Computed values

At the r²SCAN level, LiScS$_2$ (Cm) shows a conventional cell volume of 571.2 Å³ and a number of atoms in the cell of 32.

At the r²SCAN level, Ta$_3$O$_8$ (Pmma) shows a conventional cell volume (44 atoms) of 591.4 Å³ and a volume per atom of 13.44 Å³.

According to HSE, RbNiAsF$_6$ (P3) has a conventional cell volume (Z = 1) of 158.8 Å³ and a volume per atom of 17.64 Å³.

According to GGA-PBE, Ga$_3$PSb$_2$ (I4/mmm) has a conventional cell volume (12 atoms) of 268.8 Å³.

According to r²SCAN, Al2TeO6 (P-31m) has a conventional cell volume (9 atoms) of 83.02 Å³ and a volume per atom of 9.225 Å³.

According to DFT-LDA, RhSn$_2$ (I4/mcm) has a conventional cell volume of 226.9 Å³ and a number of formula units Z of 4.

According to r2SCAN+D4, K$_2$NaH$_3$F$_6$ (C2/m) has a conventional cell volume of 354.3 Å³ and a number of atoms in the cell of 24.

At the r2SCAN+rVV10 level, Li6CdCl8 (Fm-3m) shows a conventional cell volume of 1090 Å³ and a number of atoms in the cell of 60.

At the PBE+D3(BJ) level, NbS$_2$ (R-3m) shows a conventional cell volume (hexagonal axes) of 170.0 Å³ and a number of formula units Z of 3.

At the rev-vdW-DF2 level, rock-salt ScN (Fm-3m) shows a conventional cell volume of 90.63 Å³ and a number of atoms in the cell of 8.

At the rVV10 level, CSe$_2$ (Pa-3) shows a conventional cell volume (12 atoms) of 347.1 Å³.

At the MACE-MPA-0 (machine-learned potential) level, CuSbTe$_3$ (Cmc2$_1$) shows a conventional cell volume (Z = 4) of 637.5 Å³.

At the r²SCAN level, NaCl-type NpN shows a conventional cell volume (8 atoms) of 122.4 Å³.

At the r2SCAN+rVV10 level, VHf$_3$S$_4$Te$_4$ (P3m1) shows a conventional cell volume of 308.8 Å³ and a number of atoms in the cell of 12.

According to r2SCAN+SOC, MoGeSi (I4mm) has a conventional cell volume of 85.13 Å³, a number of formula units Z of 2 and a volume per atom of 14.19 Å³.

According to DFT-LDA, Cd$_5$Zn (P-6m2) has a conventional cell volume of 111.5 Å³ and a number of formula units Z of 1.